MnRa₃O₅ in I4/mcm, No. 140 by r²SCAN+U -> sizes of spin moments (with spin-orbit coupling, Mn) 2.38 μB
FeRuTiGe in F4̄3m, No. 216, +3% uniaxial strain along [001], other dimensions held by HSE06 (remark: without LO-TO splitting) -> highest zone-center phonon 279 cm⁻¹
CrMn2 in P-3m1 by r2SCAN -> permittivity at 633 nm (ε1) 1.1, permittivity at 633 nm (ε2) 5.4
Ru₅V₄Zr in P4/mmm, No. 123 by r2SCAN -> elastic constant (C11) 385 GPa, elastic constant (C12) 156 GPa, elastic constant (C13) 164 GPa, elastic constant (C33) 346 GPa, elastic constant (C44) 77.8 GPa, elastic constant (C66) 87.1 GPa